compound & symmetry & case & theory & remark & result & expt. \\
\hline
Al4PAs3 & I-42m, No. 121 & - & GGA-PBEsol & - & hole effective mass (harmonic mean over directions) 0.259 m0; Hill shear modulus 40.89 GPa; VRH Young's modulus 104.0 GPa; elastic stiffness coefficient c11 112.6 GPa; elastic stiffness coefficient c12 57.34 GPa & - \\
Mg4ZnSe5 & R3m, No. 160 & - & DFT-LDA & - & hole effective mass (harmonic mean over directions) 0.452 m0 & - \\
CuInSiO4 & Imma & - & r2SCAN meta-GGA & - & hole effective mass (harmonic mean over directions) 1.236 m0 & - \\
LiAgAl2TeSe3 & Cm, No. 8 & - & r2SCAN meta-GGA & doubtful & hole effective mass (harmonic mean over directions) 0.725 m0 & - \\
SrCa2MoN4 & Pmn2_1, No. 31 & 2 GPa & N12 & doubtful & hole effective mass (harmonic mean over directions) 1.683 m0 & - \\
InGaAlBSb4 & I-4, No. 82 & - & GGA-PBEsol & - & hole effective mass (harmonic mean over directions) 0.086 m0; Hill shear modulus 33.09 GPa; VRH Young's modulus 83.55 GPa; elastic stiffness coefficient c11 91.21 GPa; elastic stiffness coefficient c12 43.01 GPa & - \\
chalcopyrite ZnSiP2 & I-42d & -2.4% biaxial strain in the (110) plane & N12 & - & hole effective mass (harmonic mean over directions) 0.307 m0; elastic strain energy 14.35 meV atom⁻¹; average in-plane stress (σ_xx + σ_yy)/2 (tensile > 0) -5.149 GPa & unstrained ZnSiP2 (I-42d): hole mass 0.4 m_e (300 K, Hall effect) \\
C14H8S2 & P2_1/c, No. 14 & - & MGGAC & - & hole effective mass (harmonic mean over directions) 3.146 m0 & - \\
NaAsS2 & Cc & - & r2SCAN meta-GGA & doubtful & hole effective mass (harmonic mean over directions) 1.074 m0 & - \\
WMo2Se3Te3 & Cm, No. 8 & - & r2SCAN+D3(BJ) & - & hole effective mass (harmonic mean over directions) 1.097 m0 & - \\
Li2PdH6 & Fm-3m & - & MS1 & - & hole effective mass (harmonic mean over directions) 0.632 m0 & - \\
Ba2Ag5LaSe5S & Cm & - & r2SCAN meta-GGA & - & hole effective mass (harmonic mean over directions) 0.661 m0 & - \\